Task: estimate the HSE06 result for ScAg₃As₂O₈ [C2/m, #12] (at a pressure of 8 GPa) (remark: without LO-TO splitting).
Answer: highest phonon wavenumber at q = 0 (without LO–TO splitting) 910 cm^-1

Task: estimate the GAM result for Ta₂CrRu [Fm3̄m, #225] (remark: without LO-TO splitting).
Answer: highest phonon wavenumber at q = 0 (without LO–TO splitting) 283 cm^-1

Task: estimate the r2SCAN result for Nb₆Cu₃Ag [Amm2, #38] (remark: without LO-TO splitting).
Answer: highest phonon wavenumber at q = 0 (without LO–TO splitting) 250 cm^-1

Q: What does PET-OMat-S (machine-learned potential) give for NbPd4 [I4/m] (-1.5% biaxial strain in the (001) plane, other dimensions held) (remark: without LO-TO splitting)?
A: The highest phonon wavenumber at q = 0 (without LO–TO splitting) is 203 cm^-1.

Q: What does r2SCAN+U give for Fe₂TiO₅ [C2/c, #15] (remark: without LO-TO splitting)?
A: The highest phonon wavenumber at q = 0 (without LO–TO splitting) is 745 cm^-1.

Task: estimate the r2SCAN result for Na₃Al(HPO₄)(PO₄)(OH) [C2/m, #12] (remark: without LO-TO splitting).
Answer: highest phonon wavenumber at q = 0 (without LO–TO splitting) 3775 cm^-1

Task: estimate the PET-MAD-S 1.6 (machine-learned potential) result for AgGa₂S₃Br [Cm, #8] (remark: without LO-TO splitting).
Answer: highest phonon wavenumber at q = 0 (without LO–TO splitting) 361 cm^-1

Q: What does r2SCAN give for ZnGeF₆ [P3̄1c, #163] (remark: without LO-TO splitting)?
A: The highest phonon wavenumber at q = 0 (without LO–TO splitting) is 690 cm^-1.

Q: What does r2SCAN+U give for Ti2VO6 [P42/mnm] (remark: has imaginary modes; without LO-TO splitting)?
A: The highest phonon wavenumber at q = 0 (without LO–TO splitting) is 817 cm^-1.

Q: What does PET-MAD-S 1.6+D3(BJ) (machine-learned potential) give for Be₃CdS₃Se [R3m, #160] (remark: without LO-TO splitting)?
A: The highest phonon wavenumber at q = 0 (without LO–TO splitting) is 637 cm^-1.

Q: What does SevenNet-0 (machine-learned potential) give for YSc₂InN₄ [Pmm2, #25] (remark: without LO-TO splitting)?
A: The highest phonon wavenumber at q = 0 (without LO–TO splitting) is 593 cm^-1.

Task: estimate the r2SCAN+rVV10 result for GaPSe₂S₂ [P1, #1] (remark: without LO-TO splitting).
Answer: highest phonon wavenumber at q = 0 (without LO–TO splitting) 522 cm^-1

Q: What does PBEsol give for rhombohedral Ba₂BiSbO₆ (remark: without LO-TO splitting)?
A: The highest phonon wavenumber at q = 0 (without LO–TO splitting) is 656 cm^-1.

Q: What does r2SCAN give for WRu4Al3 [I4/mmm] (-0.75% uniaxial strain along [100]) (remark: without LO-TO splitting)?
A: The highest phonon wavenumber at q = 0 (without LO–TO splitting) is 377 cm^-1.

Q: What does r2SCAN give for delafossite YCuO2 [R-3m] (+1% biaxial strain in the (11-20) plane) (remark: without LO-TO splitting)?
A: The highest phonon wavenumber at q = 0 (without LO–TO splitting) is 663 cm^-1.

Q: What does BEEF-vdW give for ordered Sn₀.₁Ge₀.₃Si₀.₆ [Imm2, #44] ((100) biaxial strain, ε = -3%) (remark: doubtful: differences from other cells or methods may come from unequal k-meshes, smearings or other settings; without LO-TO splitting)?
A: The highest phonon wavenumber at q = 0 (without LO–TO splitting) is 496 cm^-1.

Task: estimate the PET-MAD-S 1.6 (machine-learned potential) result for BaZnSnSi₂ [I4̄m2, #119] (remark: without LO-TO splitting).
Answer: highest phonon wavenumber at q = 0 (without LO–TO splitting) 309 cm^-1

Q: What does HSE06 give for Mg₃CdN₂O [P4/mmm, #123] (remark: without LO-TO splitting)?
A: The highest phonon wavenumber at q = 0 (without LO–TO splitting) is 667 cm^-1.

Task: estimate the HSE06 result for Ge₃CO₈ [P1, #1] (with the lattice vectors of Si₃CO₈) (remark: without LO-TO splitting).
Answer: highest phonon wavenumber at q = 0 (without LO–TO splitting) 1164 cm^-1

Task: estimate the r2SCAN result for BaNbO₂(AsO₄) [P2₁/c, #14] (remark: without LO-TO splitting).
Answer: highest phonon wavenumber at q = 0 (without LO–TO splitting) 909 cm^-1

Q: What does PET-OMat-S (machine-learned potential) give for AgNi3Sn3 [Cm] (remark: without LO-TO splitting)?
A: The highest phonon wavenumber at q = 0 (without LO–TO splitting) is 225 cm^-1.

Task: estimate the GFN1-xTB (tight binding) result for tetragonal PtS ([110], [001] shear strain component = +0.75%) (remark: doubtful: it relaxed to a cell whose proportions differ from the given one's by over 8%; without LO-TO splitting).
Answer: highest phonon wavenumber at q = 0 (without LO–TO splitting) 370 cm^-1

Task: estimate the PBEsol result for SrMg₂InSn [I4mm, #107] ([110], [001] shear strain component = +3.6%) (remark: without LO-TO splitting).
Answer: highest phonon wavenumber at q = 0 (without LO–TO splitting) 237 cm^-1

Task: estimate the r2SCAN+rVV10 result for ordered Hg₀.₇₅Cd₀.₂₅Te [Pmn2₁, #31] (remark: without LO-TO splitting).
Answer: highest phonon wavenumber at q = 0 (without LO–TO splitting) 152 cm^-1